Calculations on Al11Zr4Ge (Pmmm) with r²SCAN yield an enthalpy of formation of -0.50 eV atom⁻¹. Calculations on Sn3CdO4 (Amm2) with r2SCAN+rVV10 yield an enthalpy of formation of -1.32 eV atom⁻¹. Calculations on AuScBa2Se6 (Fm-3m) with MS-PBEl (remark: doubtful: it includes the strain energy of another functional's geometry) yield an enthalpy of formation of -1.05 eV atom⁻¹. With r2SCAN+rVV10, we obtain for HfOSCl6 (P21/c) an enthalpy of formation of -1.53 eV atom⁻¹. Calculations on Ba3In8Sn3 (Immm) with r²SCAN yield an enthalpy of formation of -0.46 eV atom⁻¹. Calculations on W2Re10C7 (P63/mmc) with r²SCAN yield an enthalpy of formation of -0.10 eV atom⁻¹. Calculations on GaSrS3 (C2/c) with r²SCAN yield an enthalpy of formation of -1.37 eV atom⁻¹. Calculations on ZrMg3 (P4/mmm) with r²SCAN yield an enthalpy of formation of 0.00 eV atom⁻¹. With MS-PBEl, we obtain for Zn2CdBeSe4 (R3m) an enthalpy of formation of -0.62 eV atom⁻¹. In experiments on HgF2 (Fm-3m), the formation enthalpy is -422.6 kJ/mol (cubic, 298 K). Calculations on fluorite-type HgF2 with vdW-DF-cx yield an enthalpy of formation of -1.42 eV atom⁻¹. Calculations on α-Zr2O9P2 with r²SCAN yield an enthalpy of formation of -3.09 eV atom⁻¹. With r²SCAN, we obtain for MgInAlS4 (Imma) an enthalpy of formation of -1.19 eV atom⁻¹. With r²SCAN, we obtain for V15MoFe4 (P4/mmm) an enthalpy of formation of -0.06 eV atom⁻¹. Calculations on AgCuIn2Te4 (I-4) with r²SCAN yield an enthalpy of formation of -0.37 eV atom⁻¹. Calculations on Ga4As2O9 (Pbam) with r²SCAN yield an enthalpy of formation of -1.80 eV atom⁻¹. With r²SCAN, we obtain for HfTa4Ti3Si4 (Amm2) an enthalpy of formation of -0.69 eV atom⁻¹.